DFT results

Crystal, Space group, Functional, Volume of the conventional unit cell (12 atoms) [Å³]
PdCu2, C2/m, optPBE-vdW, 160.4